DFT results

[r2SCAN+U] CoFeF5 (space group Immm): maximum integrated spin magnetization within an atomic sphere = 4.02 μ_B
[r2SCAN+U] Rb2CoPdO4 (space group Amm2): maximum integrated spin magnetization within an atomic sphere = 2.01 μ_B
[r2SCAN+U] LuFe2O4 (space group Pm): maximum integrated spin magnetization within an atomic sphere = 3.83 μ_B
[r2SCAN+U] double perovskite Sr2NiUO6: maximum integrated spin magnetization within an atomic sphere = 1.69 μ_B, mean spin splitting ⟨ΔEs⟩ of the filled bands (topmost 1 eV) = 0.014 eV, average spin splitting within 1 eV above the conduction band minimum = 0.004 eV, E(best non-AM order) − E(best AM order) = -0.1 meV per magnetic atom